crystal & symmetry & functional & result \\
\hline
rhombohedral SnTe & - & r²SCAN+rVV10 & cell volume V (hexagonal axes) 193.0 Å³; number of formula units Z 3 \\
ScTi$_{2}$Mn$_{3}$ intermetallic & No. 123 & SevenNet-l3i5 (machine-learned potential) & unit cell volume 85.95 Å³; number of formula units Z 1 \\
merenskyite (PdTe$_{2}$) & - & r2SCAN meta-GGA & unit cell volume (3 atoms) 75.18 Å³; volume per atom 25.06 Å³ \\
Ag$_{2}$Al intermetallic & No. 8 & PET-OMat-S (machine-learned potential) & volume of the conventional unit cell (Z = 4) 204.2 Å³; volume per atom 17.01 Å³ \\
zirconium tungsten nitride (ZrWN$_{2}$) & No. 187 & r²SCAN+SOC & unit-cell volume (4 atoms) 51.07 Å³ \\
ZnMnCrTe3 & P3m1 & r²SCAN+rVV10 & unit-cell volume 1962 Å³; number of formula units Z 13; volume per atom 25.16 Å³ \\
HfTiNbAu intermetallic & No. 99 & PET-OMat-S (machine-learned potential) & cell volume (4 atoms) 74.15 Å³; volume per atom 18.54 Å³ \\
tin rhenium selenide (SnReSe$_{4}$) & No. 187 & PBE+D3(BJ) & cell volume (Z = 1) 133.6 Å³; volume per atom 22.27 Å³ \\
double perovskite Cs2NaScCl6 & Fm-3m & r2SCAN meta-GGA & unit cell volume 1162 Å³; number of formula units Z 4 \\
NiCo$_{5}$Pd$_{2}$ intermetallic & No. 156 & EAM (force field) & volume of the conventional unit cell 97.71 Å³; number of formula units Z 1 \\
AlGa$_{2}$P$_{2}$Sb & No. 69 & DFT (PBEsol) & conventional cell volume (24 atoms) 450.7 Å³ \\
Ti & No. 225 & EAM (force field) & cell volume (4 atoms) 71.71 Å³; volume per atom 17.93 Å³ \\